Simulation summary

* ZnBeSi2N4 in No. 82, substitutional Al on the Be site (AlBe): r²SCAN with HSE06 band edges (+1/0) CTL above the VBM 4.71 eV, (+1/0) CTL below the CBM 0.07 eV
* GaGeO3 in No. 162, substitutional N on the O site (NO): HSE06 (0/−1) CTL above the VBM 2.07 eV, (0/−1) CTL below the CBM 1.86 eV
* Cu2ZnSnS4 in I-4, Cu on Zn's site: DD-RSH-CAM (0/−1) CTL above the VBM 0.94 eV, (0/−1) CTL below the CBM 0.80 eV
* Sm2Ti2O5S2 in I4/mmm, Al on Ti's site: r²SCAN with HSE06 band edges (remark: 4f levels left out) (0/−1) CTL above the VBM 0.01 eV, (0/−1) CTL below the CBM 1.97 eV
* hafnium zirconate in No. 115, substitutional Al on the Zr site (AlZr): DD-RSH-CAM (+1/−1) CTL above the VBM 2.09 eV, (+1/−1) CTL below the CBM 4.85 eV
* Li4WO5 in No. 2, vacant W site (VW): HSE06 (+2/+1) CTL above the VBM 0.75 eV, (+2/+1) CTL below the CBM 4.31 eV, (+1/0) CTL above the VBM 1.85 eV, (+1/0) CTL below the CBM 3.21 eV, (0/−1) CTL above the VBM 2.39 eV, (0/−1) CTL below the CBM 2.67 eV
* BaCa(CO3)2 in P321, interstitial O: r²SCAN with HSE06 band edges (+1/0) CTL above the VBM 0.53 eV, (+1/0) CTL below the CBM 5.57 eV, (0/−1) CTL above the VBM 2.40 eV, (0/−1) CTL below the CBM 3.70 eV, (−1/−2) CTL above the VBM 3.39 eV, (−1/−2) CTL below the CBM 2.71 eV
* hafnium(IV) silicate in No. 141, Si–N defect pair (SiHf–NO): r²SCAN (+3/+1) CTL above the VBM 1.06 eV, (+1/0) CTL above the VBM 1.36 eV, (0/−1) CTL above the VBM 1.74 eV, (−1/−2) CTL above the VBM 4.62 eV, (−2/−3) CTL above the VBM 5.54 eV
* Ba3NF3 in P21/m, F on N's site: HSE06 (remark: further charges may be stable) (+2/+1) CTL above the VBM 1.92 eV, (+2/+1) CTL below the CBM 0.35 eV
* beta-strontium carbodiimide in No. 166, substitutional Y on the Sr site (YSr): HSE06 (+1/0) CTL above the VBM 4.23 eV, (+1/0) CTL below the CBM 0.15 eV, (0/−1) CTL above the VBM 4.31 eV, (0/−1) CTL below the CBM 0.07 eV
* Ba2Ho(BO3)2Cl in No. 11, vacant Cl site (VCl): r²SCAN with HSE06 band edges (remark: 4f levels left out) (+1/0) CTL above the VBM 4.07 eV, (+1/0) CTL below the CBM 1.74 eV, (0/−1) CTL above the VBM 4.97 eV, (0/−1) CTL below the CBM 0.84 eV
* HfSnS3 in No. 62, S-on-Sn antisite defect (SSn): r²SCAN+rVV10 with HSE06 band edges (remark: further charges may be stable) (+2/0) CTL above the VBM 0.21 eV, (+2/0) CTL below the CBM 1.46 eV